Cu3Co3Se8 in R-3m by r²SCAN => volume of the conventional unit cell (hexagonal axes) 757.7 Å³, number of formula units Z 3
orthorhombic lanthanum sulfide in Pnma, No. 62 by r²SCAN+rVV10 => volume of the conventional unit cell 499.0 Å³, number of formula units Z 4
L12 TiZn3 in Pm-3m by r²SCAN => volume of the conventional unit cell 58.32 Å³, number of formula units Z 1, volume per atom 14.58 Å³
hexagonal SnNi2Sb in P-6m2, No. 187 by HSE => volume of the conventional unit cell 67.30 Å³, number of atoms in the cell 4
tetragonal Ga2PdSc3 in P4/mmm, No. 123 by HSE => volume of the conventional unit cell (Z = 1) 111.2 Å³
HfFe3Ag2As4 in Pm by r²SCAN+rVV10 => volume of the conventional unit cell (Z = 8) 1334 Å³, volume per atom 16.67 Å³
monoclinic AgZnSe2O8 in C2/m, No. 12 by r²SCAN => volume of the conventional unit cell 318.5 Å³, number of formula units Z 2
tetragonal magnesium silicon phosphide in P41212, No. 92 by r²SCAN => volume of the conventional unit cell 345.1 Å³, number of formula units Z 4, volume per atom 21.57 Å³